First-principles data

r²SCAN+rVV10 predicts that tetradymite (Bi14Te13S8) [R-3] (at 300 K) has a median speed (heat carriers along the worst direction) of 1.0 km/s and a median lifetime (heat carriers along the worst direction) of 79 ps.
r²SCAN+rVV10 gives Ba2ZnSnS5 [Cmc2_1, orthorhombic] (at 600 K) a median speed (heat carriers along the best direction) of 1.5 km/s and a median lifetime (heat carriers along the best direction) of 3.5 ps.
r2SCAN gives BaTa2O6 (barium metatantalate) [Pbam, orthorhombic] (at 300 K) a median speed (heat carriers along the best direction) of 3.0 km/s and a median lifetime (heat carriers along the best direction) of 2.1 ps.
r²SCAN+rVV10 gives NaSnN [P6_3mc, hexagonal] (at 600 K) a median speed (heat carriers along the best direction) of 2.3 km/s and a median lifetime (heat carriers along the best direction) of 5.9 ps.
r²SCAN+rVV10 gives TaS3 (tantalum trisulfide) [P2_1/m, monoclinic] (at 300 K) a median speed (heat carriers along the worst direction) of 1.3 km/s and a median lifetime (heat carriers along the worst direction) of 87 ps.
r2SCAN predicts that TeO2 (tellurium dioxide) [C2, monoclinic] (at 300 K) has a median speed (heat carriers along the worst direction) of 1.8 km/s and a median lifetime (heat carriers along the worst direction) of 2.9 ps.
r²SCAN+rVV10 predicts that SrBi2O4 [C2/m, monoclinic] (at 300 K) has a median speed (heat carriers along the best direction) of 1.8 km/s and a median lifetime (heat carriers along the best direction) of 4.9 ps.
r2SCAN gives Na2Ti3O7 (sodium trititanate) [P2_1/m, monoclinic] (at 300 K) a median speed (heat carriers) of 2.8 km/s.
r2SCAN gives NaCaLaH6 [P3, trigonal] (at 300 K) a median speed (heat carriers along the worst direction) of 1.4 km/s and a median lifetime (heat carriers along the worst direction) of 2.0 ps.
r2SCAN predicts that alpha-lanthanum metaborate (at 300 K) has a median speed (heat carriers along the best direction) of 3.1 km/s and a median lifetime (heat carriers along the best direction) of 2.7 ps.
r²SCAN+rVV10 gives Mn3SbTe3 [P6_3/m, hexagonal] (at 300 K) a median speed (heat carriers along the worst direction) of 1.1 km/s and a median lifetime (heat carriers along the worst direction) of 16 ps.
r²SCAN+U predicts that alpha-SrCr2O4 (at 300 K) has a median speed (heat carriers along the best direction) of 3.1 km/s and a median lifetime (heat carriers along the best direction) of 7.6 ps.
r2SCAN gives LaB2O4F [Pbca] (at 300 K) a median speed (heat carriers) of 3.3 km/s.
r2SCAN gives DyAsSe [Pnma] (at 600 K) a median speed (heat carriers along the worst direction) of 1.6 km/s and a median lifetime (heat carriers along the worst direction) of 5.9 ps.
r2SCAN predicts that TmBi2O4Cl [P4/mmm] (at 300 K) has a median speed (heat carriers along the best direction) of 2.1 km/s and a median lifetime (heat carriers along the best direction) of 11 ps.
r²SCAN+rVV10 gives Ba2GaSnP [P2_1/m, monoclinic] (at 600 K) a median speed (heat carriers along the best direction) of 1.4 km/s and a median lifetime (heat carriers along the best direction) of 6.3 ps.
r²SCAN+rVV10 predicts that Nd3Au3Bi4 [I-43d, cubic] (at 300 K) has a median speed (heat carriers) of 1.6 km/s.
r2SCAN predicts that Ca3BN3 [P4/mmm, tetragonal] (at 300 K) has a median speed (heat carriers along the best direction) of 2.9 km/s and a median lifetime (heat carriers along the best direction) of 5.5 ps.
r²SCAN+rVV10 predicts that MnPS4 [C2/m, monoclinic] (at 300 K) has a median speed (heat carriers along the best direction) of 3.7 km/s and a median lifetime (heat carriers along the best direction) of 12 ps.
r2SCAN gives MgPtTeO6 [P-31c] (at 600 K) a median speed (heat carriers along the best direction) of 2.4 km/s and a median lifetime (heat carriers along the best direction) of 7.3 ps.
r²SCAN+U+rVV10 predicts that W6PCl17 [C2] (at 300 K) has a median speed (heat carriers along the best direction) of 1.0 km/s and a median lifetime (heat carriers along the best direction) of 13 ps.
r²SCAN+rVV10 predicts that AuF (gold(I) fluoride) [P2_1/m, monoclinic] (at 300 K) has a median speed (heat carriers along the best direction) of 2.0 km/s and a median lifetime (heat carriers along the best direction) of 12 ps.
r²SCAN+rVV10 predicts that CrPSe3S [C2/m, monoclinic] (at 600 K) has a median speed (heat carriers along the worst direction) of 1.3 km/s and a median lifetime (heat carriers along the worst direction) of 20 ps.
r²SCAN+rVV10 gives AlSbSe4 [C2/m, monoclinic] (at 600 K) a median speed (heat carriers along the worst direction) of 1.2 km/s and a median lifetime (heat carriers along the worst direction) of 29 ps.